First-principles data

r2SCAN and r2SCAN+rVV10 predicts that BaSrCa2Sb2O [I4mm, tetragonal] (remark: signs depend on the cell's orientation) has an electrons' part of the Pockels coefficient (r13) of -0.83 pm/V, an electrons' part of the Pockels coefficient (r51) of -0.95 pm/V and an electrons' part of the Pockels coefficient (r33) of -0.20 pm/V.
HSE06 hybrid DFT predicts that substitutional Si on the Zn site in a-O0.5714In0.1429Ga0.1429Zn0.1429 (remark: this method failed its lab check; a learned potential made the glass; often metastable; the carrier often lies away from the defect) has a standard deviation over sites of the transition level above valence band (+2/0) of 0.10 eV.
r2SCAN meta-GGA predicts that Ag2HfF6 [P4_2/mnm, tetragonal] has a field gradient Vzz (Ag) of -3.03 ×10²¹ V/m², a field gradient's asymmetry (Ag) of 0.84, a field gradient Vzz (Hf) of 6.97 ×10²¹ V/m², a field gradient's asymmetry (Hf) of 0.35, a quadrupole coupling size (Hf) of 568 MHz and a highest NQR line (Hf) of 120 MHz.
r2SCAN meta-GGA gives the (110) surface of Ca4IrGa [C2/c] (ending in CaGa over Ca) a work function of 3.17 eV.
r2SCAN meta-GGA gives ordered Mg1.5Zn0.5Cu [P4/mmm, tetragonal] an interband ε2 (0.5 eV) of 33, an interband ε2 (0.75 eV) of 32, an interband ε2 (1 eV) of 22, an interband ε2 (1.25 eV) of 34, an interband ε2 (1.5 eV) of 48 and an interband ε2 (2 eV) of 13.
r2SCAN+rVV10 shifted to the HSE06 gap predicts that C13H9CuN3O3S2 [P-1, triclinic] has a refractive index at 589 nm (at 36° from a) of 1.72, a refractive index at 589 nm (at 49° from c) of 2.02 and a refractive index at 589 nm (at 41° from c) of 2.17.
r2SCAN meta-GGA predicts that Ag2GeTeO6 [P-31c, trigonal] has an energy above hull of 0.0 meV/atom, a cohesive energy of 3.93 eV/atom, a density of 6.63 g/cm³ and a formation energy with spin-orbit coupling of -1.023 eV/atom.
rVV10 gives LaFClI [R3m, rhombohedral] (+1.5% biaxial strain parallel to (0001), zero out-of-plane strain) a lowest optical phonon at the zone centre (negative if imaginary) of 74.26 cm⁻¹.
r2SCAN meta-GGA gives Mg8Pt2Ga [C2/m, monoclinic] a states at the Fermi level of 0.29 per eV per atom.
r2SCAN meta-GGA gives the Ag2CdSiSeS3(110) surface [Cm, monoclinic] (half a plane of Cd termination above S, from the bulk band edges) a surface ionization energy of 5.66 eV.
r2SCAN meta-GGA predicts that Pt3Se4 [Fd-3m, cubic] has a formation energy of -0.34 eV/atom.
r2SCAN+U predicts that SrNiReO6 [C2] has a mean Bader basin volume (Sr) of 17.6 Å³, a mean Bader basin volume (Ni) of 7.6 Å³, a mean Bader basin volume (Re) of 8.7 Å³ and a mean Bader basin volume (O) of 14.3 Å³.
r2SCAN+rVV10 gives HfSi2O6 [C2/c, monoclinic] (partner: Ag(111), face: (1 1 0)) a work of adhesion to Ag(111) by r2SCAN+rVV10 of 0.62 J/m², a wetting ratio with Ag(111) by r2SCAN+rVV10 of 0.26 and an energy of the interface with Ag(111) by r2SCAN+rVV10 of 1.73 J/m².
r2SCAN meta-GGA gives AgBO2 [C2/m] an energy above hull of 76 meV/atom, a cohesive energy of 5.29 eV/atom and a density of 5.10 g/cm³.
r2SCAN meta-GGA predicts that Ta2NbAu [Cmmm] has a mean Bader charge (Ta) of 0.31 e, a mean Bader charge (Nb) of 0.27 e and a mean Bader charge (Au) of -0.88 e.
r2SCAN meta-GGA predicts that Sc2AuZn2 [I4mm, tetragonal] has an absorption of a small sphere in water (400 to 700 nm) of 14 μm²/μm³ and an absorption of a small sphere in water (700 to 1350 nm) of 3.6 μm²/μm³.
r2SCAN meta-GGA predicts that Zr3Ge [I-4, tetragonal] has a states at the Fermi level of 1.07 per eV per atom.
HSE06 hybrid DFT gives EuLaPt2Zn2 [P-3m1, trigonal] a formation energy of -0.87 eV/atom.
r2SCAN meta-GGA gives Y3Ga5SnO14 [P321, trigonal] (remark: has imaginary modes) an electronic permittivity of 3.73, a refractive index of 1.93, a birefringence of 0.044, a reflectance below the gap of 0.101, an electronic polarisability of 32.1 Å³ per formula unit and a highest polar longitudinal frequency of 751 cm-1.
r2SCAN meta-GGA predicts that Sr2DyRuO6 [P2_1/c, monoclinic] (at a temperature of 300 K) has a lattice thermal conductivity within one 100 nm grain (a) of 2.3 W/(m K), a lattice thermal conductivity within one 100 nm grain (b) of 2.3 W/(m K) and a lattice thermal conductivity within one 100 nm grain (c) of 2.4 W/(m K).
HSE06 hybrid DFT gives the W-vacancy pair (W(Hf)–V(Hf)) in ordered Hf0.5Zr0.5O2 [Pc, monoclinic] (ordered alloy) (remark: the host may rearrange around W_Hf–v_Hf(+1); W_Hf–v_Hf can rearrange into a lower defect; a level of W_Hf–v_Hf may be missing; shallow levels aren't counted) a highest stable charge of 1 e.
r2SCAN+rVV10 gives K2OsBr4Cl2 [C2/m, monoclinic] a volume of 28.2 Å³/atom.
r2SCAN meta-GGA predicts that a self-localized hole in Li2SrGeS4 [I-42m, tetragonal] (remark: no self-trapped carrier was found) has a trapping energy of 0.00 eV.
DFT (PBEsol) gives Zr5VAu2 [P-4m2, tetragonal] (remark: not the ground state) a lowest optical phonon at the zone centre (negative if imaginary) of 86.45 cm⁻¹.
MACE-MPA-0 (machine-learned potential) predicts that ZrTa2C [Cmmm, orthorhombic] has a formation energy of -0.39 eV/atom.
r2SCAN+rVV10 gives RbCd3Cl7 [C2/m, monoclinic] an electron density of states mass of 0.39 m_e, an effective density of conduction states at 300 K of 6.2e+18 per cm³, a distance to the next conduction band of 2.14 eV, a hole mass of 2.1 m_e, a hole density of states mass of 4.0 m_e and an effective density of valence states at 300 K of 2e+20 per cm³.
Boltzmann equation in r2SCAN predicts that KLiBaZnF6 [F-43m, cubic] has a share of the lattice thermal conductivity that is tunnelling between modes at 300 K by the Boltzmann equation in r2SCAN of 26.00 %, a ratio of the best direction's lattice thermal conductivity to the worst's at 300 K by the Boltzmann equation in r2SCAN of 1.00, a lattice thermal conductivity in its worst direction at 300 K by the Boltzmann equation in r2SCAN of 1.87 W/(m K), a mean width of the phonons, as a share of their frequency, at 300 K by the Boltzmann equation in r2SCAN of 6.50 % and a mean lattice thermal conductivity in r2SCAN at 300 K of 1.87 W/(m K).
DFT (PBEsol) gives PtPd3Ni4 [I4/mmm, tetragonal] (remark: doubtful) a magnetocrystalline anisotropy (positive for an easy axis) of 0.132 meV/atom and a magnetocrystalline anisotropy per volume (positive for an easy axis) of 1.674 MJ/m³.
r2SCAN meta-GGA gives Mg5ZrIr6 [Cmmm, orthorhombic] a mean Bader charge (Mg) of 1.62 e, a mean Bader charge (Zr) of 1.77 e and a mean Bader charge (Ir) of -1.64 e.
r2SCAN+rVV10 predicts that orthorhombic GeSe (100) covered by orthorhombic Si2N2O (110) has a work of separation of 0.98 J/m², a shortest distance across of 1.92 Å and an interface dipole of 0.62 eV.
r2SCAN meta-GGA gives Sc2MgPt9 [P4/mmm] a field gradient Vzz (Sc) of -0.06 ×10²¹ V/m², a field gradient's asymmetry (Sc) of 0.00, a quadrupole coupling size (Sc) of 0.321 MHz, a highest NQR line (Sc) of 0.069 MHz, a field gradient Vzz (Mg) of 0.05 ×10²¹ V/m² and a field gradient's asymmetry (Mg) of 0.00.
r2SCAN meta-GGA predicts that Sr5ZrTi4O15 [P4/mmm] has a distance to the next valence band of 0.00 eV.